Simulation summary

- KCaBe2(BO3)2F (#163): r2SCAN meta-GGA formation energy relative to the convex hull 0.0 meV/atom, cohesive energy E_c 6.11 eV/atom, mass density 2.78 g/cm³
- Na2Al2O(BO3)2 (#163): r2SCAN meta-GGA formation energy relative to the convex hull 12 meV/atom, cohesive energy E_c 5.97 eV/atom, mass density 2.53 g/cm³ [experiment: density 2.532 g/cm³ (trigonal, powder, calculated from X-ray cell, X-ray Rietveld refinement)]
- Rb4KPu3O12 (#229): r2SCAN meta-GGA formation energy relative to the convex hull 0.0 meV/atom, cohesive energy E_c 4.86 eV/atom, mass density 6.49 g/cm³, spin-orbit-corrected formation energy per atom -2.549 eV/atom
- CsBiCo2Cl8 (#148): r²SCAN+U+rVV10 formation energy relative to the convex hull 55 meV/atom, mass density 3.73 g/cm³, spin-orbit-corrected formation energy per atom -1.239 eV/atom
- LiBeAsO4 (#82): r2SCAN meta-GGA formation energy relative to the convex hull 0.0 meV/atom, cohesive energy E_c 4.92 eV/atom, mass density 3.47 g/cm³
- Ba2Cu2NpSe5 (#12): r²SCAN+rVV10 formation energy relative to the convex hull 0.0 meV/atom, cohesive energy E_c 4.70 eV/atom, mass density 6.67 g/cm³, spin-orbit-corrected formation energy per atom -1.576 eV/atom
- SnP4O11 (#2): r2SCAN meta-GGA formation energy relative to the convex hull 26 meV/atom, cohesive energy E_c 5.12 eV/atom, mass density 3.07 g/cm³, spin-orbit-corrected formation energy per atom -2.112 eV/atom
- Cs3SrCd2Br9 (P-3m1): r²SCAN+rVV10 formation energy relative to the convex hull 26 meV/atom, cohesive energy E_c 3.09 eV/atom, mass density 4.45 g/cm³
- MoSeBr3 (#13): r²SCAN+U+rVV10 formation energy relative to the convex hull 160 meV/atom, mass density 4.92 g/cm³
- Rb3Ga(IO3)6 (#2): r2SCAN meta-GGA formation energy relative to the convex hull 2 meV/atom, cohesive energy E_c 3.10 eV/atom, mass density 4.80 g/cm³, spin-orbit-corrected formation energy per atom -0.812 eV/atom
- CrZrNbO6 (#102): r²SCAN+U formation energy relative to the convex hull 40 meV/atom, mass density 5.31 g/cm³
- MgP2 (#33): r2SCAN meta-GGA formation energy relative to the convex hull 63 meV/atom, cohesive energy E_c 3.31 eV/atom, mass density 2.07 g/cm³
- C10H9NO5S (P-1): r²SCAN+rVV10 formation energy relative to the convex hull 265 meV/atom, cohesive energy E_c 4.98 eV/atom, mass density 1.63 g/cm³
- Na3TbY2Te6 (#12): r²SCAN+rVV10 (remark: 4f levels left out) formation energy relative to the convex hull 0.0 meV/atom, mass density 5.21 g/cm³, spin-orbit-corrected formation energy per atom -1.563 eV/atom
- C5H12ClN (P21/c): r²SCAN+rVV10 formation energy relative to the convex hull 97 meV/atom, cohesive energy E_c 4.09 eV/atom, mass density 1.22 g/cm³
- LiY3GeS7 (P63): r2SCAN meta-GGA formation energy relative to the convex hull 0.0 meV/atom, cohesive energy E_c 5.03 eV/atom, mass density 3.87 g/cm³ [experiment: density 3.962 g/cm³ (hexagonal, X-ray density)]
- Ag2SbBS4 (#31): r2SCAN meta-GGA formation energy relative to the convex hull 58 meV/atom, cohesive energy E_c 3.55 eV/atom, mass density 4.83 g/cm³, spin-orbit-corrected formation energy per atom -0.258 eV/atom
- Cu2PdF6 (C2/c): r2SCAN meta-GGA formation energy relative to the convex hull 112 meV/atom, cohesive energy E_c 3.49 eV/atom, mass density 4.80 g/cm³
- Na3AuO2 (#136): r2SCAN meta-GGA formation energy relative to the convex hull 0.0 meV/atom, cohesive energy E_c 3.26 eV/atom, mass density 4.65 g/cm³, spin-orbit-corrected formation energy per atom -1.201 eV/atom
- K3Sm2ErO6 (#12): r2SCAN meta-GGA (remark: 4f levels left out) formation energy relative to the convex hull 5 meV/atom, mass density 5.69 g/cm³
- BaSr2PbCl8 (Pmmm): r²SCAN+rVV10 formation energy relative to the convex hull 23 meV/atom, cohesive energy E_c 4.21 eV/atom, mass density 3.83 g/cm³, spin-orbit-corrected formation energy per atom -2.540 eV/atom
- LaBiSe3 (#62): r²SCAN+rVV10 formation energy relative to the convex hull 22 meV/atom, cohesive energy E_c 4.35 eV/atom, mass density 7.12 g/cm³, spin-orbit-corrected formation energy per atom -1.317 eV/atom
- K4Ac3PuS8 (#166): r²SCAN+rVV10 formation energy relative to the convex hull 11 meV/atom, cohesive energy E_c 4.85 eV/atom, mass density 4.67 g/cm³, spin-orbit-corrected formation energy per atom -2.120 eV/atom
- HgPdTeO6 (#163): r2SCAN meta-GGA formation energy relative to the convex hull 0.0 meV/atom, cohesive energy E_c 3.39 eV/atom, mass density 7.63 g/cm³, spin-orbit-corrected formation energy per atom -0.729 eV/atom
- Cd3In2Te6 (#5): r²SCAN+rVV10 formation energy relative to the convex hull 8 meV/atom, cohesive energy E_c 2.69 eV/atom, mass density 5.76 g/cm³, spin-orbit-corrected formation energy per atom -0.475 eV/atom
- C14H9F3N4O (#2): r²SCAN+rVV10 formation energy relative to the convex hull 329 meV/atom, cohesive energy E_c 5.19 eV/atom, mass density 1.68 g/cm³
- LaY2N3 (C2/m): r2SCAN meta-GGA formation energy relative to the convex hull 50 meV/atom, cohesive energy E_c 6.19 eV/atom, mass density 6.22 g/cm³
- Cs6AuBr2Cl3 (C2/m): r²SCAN+rVV10 formation energy relative to the convex hull 54 meV/atom, cohesive energy E_c 3.14 eV/atom, mass density 3.97 g/cm³, spin-orbit-corrected formation energy per atom -1.845 eV/atom
- cubic spinel AgIn5S8 (#216): r2SCAN meta-GGA formation energy relative to the convex hull 0.0 meV/atom, cohesive energy E_c 3.47 eV/atom, mass density 4.84 g/cm³ [experiment: Ag0.5In2.5S4 (alloy, spinel, Fd-3m): density 4.92 g/cm³ (X-ray density)]
- Sr3Ga3N5 (#2): r2SCAN meta-GGA formation energy relative to the convex hull 0.0 meV/atom, cohesive energy E_c 4.21 eV/atom, mass density 5.34 g/cm³ [experiment: density 5.322 g/cm³ (triclinic, calculated from X-ray cell)]
- SrAu2SiTe4 (#23): r²SCAN+rVV10 formation energy relative to the convex hull 60 meV/atom, cohesive energy E_c 3.56 eV/atom, mass density 6.80 g/cm³, spin-orbit-corrected formation energy per atom -0.492 eV/atom
- K3TiS3 (C2/m): r²SCAN+rVV10 formation energy relative to the convex hull 6 meV/atom, cohesive energy E_c 3.93 eV/atom, mass density 2.20 g/cm³